- Cd₃O₂S (space group Cc): HSE06 with spin–orbit coupling intrinsic Seebeck coefficient at 600 K -784 μV K⁻¹, intrinsic Seebeck coefficient at 900 K -538 μV K⁻¹